Computed values

DFT-LDA run on Hg₄SeSTe₂ [C2] finished: conventional cell volume = 478.5 Å³, number of formula units Z = 2